DFT results

compound, symmetry, theory, remark, net moment per formula unit [μB]
TlNi2SbO6, R3, r²SCAN+U, -, 0.00
TbPtSb, F-43m, BEEF-vdW, other calculations of this phase find no net moment, 5.90
SrCu2Ge2, I4/mmm, r²SCAN, -, 0.00
TaRuAlCo, Pmmm, PBEsol, another spin order may be lower, 0.62